Calculated properties

| crystal | symmetry | case | method | result |
|---|---|---|---|---|
| Y2Ti2O7(110)/cubic CdS(110) | - | - | r2SCAN+rVV10 | interfacial work of separation 0.497 J m-2; smallest cross-interface atomic separation 2.19 angstrom; interface dipole potential -0.793 eV |
| PdPt3Bi4 | P-3m1, no. 164 | - | GGA-PBEsol | crystallographic density D_x 14.10 g/cc; energy above the convex hull of competing phases 2 meV/atom; Fermi-level density of states 0.48 per eV per atom |
| Ca3LaPt2 | Pmc21 | - | r2SCAN meta-GGA | mean Bader atomic volume of calcium 15.7 Å^3; mean Bader atomic volume of lanthanum 26.2 Å^3; mean Bader atomic volume of platinum 44.0 Å^3 |
| Cs3Cd2InBr8 | P-3m1 | - | r2SCAN+rVV10 | ΔE_hull 79 meV/atom; atomisation energy per atom 2.79 eV atom⁻¹; crystallographic density D_x 4.10 g/cc |
| MgHfIr2 | Fm-3m, no. 225 | - | r2SCAN meta-GGA | elastic constant C11 328 GPa; elastic constant C12 141 GPa; elastic constant C44 119 GPa |
| hexagonal ZrO | P-62m, no. 189 | strained +5.4% in shear between [0001] and [1-100] | HSE06 hybrid DFT | theoretical electronic band gap 0.0 eV |
| Cs2RbInCl4 | P2/m | - | r2SCAN+rVV10 | ΔE_hull 79 meV/atom; atomisation energy per atom 3.23 eV atom⁻¹; crystallographic density D_x 3.40 g/cc |
| WRe2N | P-6m2 | - | r2SCAN meta-GGA | formation enthalpy -0.2 eV atom⁻¹ |
| C10H14Cd2Cl4CuN4O8 | P-1 | - | r2SCAN+rVV10 | O 2p orbital occupancy per atom 4.9; oxygen 2p band centre (filled states only, valence band top at zero) -4.29 eV; N 2p orbital occupancy per atom 3.2; nitrogen 2p band centre (filled states only, valence band top at zero) -5.18 eV; H 1s orbital occupancy per atom 0.5; hydrogen 1s band centre (filled states only, valence band top at zero) -6.99 eV |
| K6CdF8 | Fm-3m, no. 225 | - | r2SCAN meta-GGA | K-site V_zz 1.85 ×10²¹ V/m²; potassium electric field gradient (EFG) asymmetry parameter 0.69; magnitude of the K quadrupole coupling constant 2.70 MHz; max. NQR freq. (K) 1.45 MHz; Cd-site V_zz 0.00 ×10²¹ V/m² |
| NaH3As2O7 | C2/m, no. 12 | - | r2SCAN shifted to the HSE06 gap | lowest photon energy with direct absorption coefficient α_dir ≥ 1 μm⁻¹ 5.81 eV; theoretical onset–gap separation (E_onset − E_gap) 0.29 eV; lowest photon energy with direct absorption coefficient α_dir ≥ 10 μm⁻¹ 6.66 eV; direct optical absorption coefficient α at λ = 589 nm 0.00 per μm; maximum theoretical PV efficiency for a 0.5-micrometer-thick absorber (direct absorption only) 0.0 % |
| Ti10NiSb5 | I422, no. 97 | - | r2SCAN meta-GGA | Ti-3d N(E_F) per eV per Ti atom 0.92; Ni-3d N(E_F) per eV per Ni atom 0.66; Sb-5s N(E_F) per eV per Sb atom 0.007; Sb-5p N(E_F) per eV per Sb atom 0.062 |